Calculated properties

SrMgZnF6 in #163; r²SCAN; B/G ratio: 2.50; speed of sound (longitudinal): 5.43 km/s; sound velocity v_T (shear mode): 2.77 km/s; mean acoustic wave velocity: 3.11 km/s; characteristic Debye temperature Θ: 385 K; lower limit of lattice thermal conductivity: 1.1 W/m-K
Sc3Ni6Si2 in #229; r²SCAN (remark: metallic, and in good metals electrons carry most of the heat); B/G ratio: 1.73; speed of sound (longitudinal): 6.60 km/s; sound velocity v_T (shear mode): 3.77 km/s; mean acoustic wave velocity: 4.19 km/s; characteristic Debye temperature Θ: 523 K; lower limit of lattice thermal conductivity: 1.4 W/m-K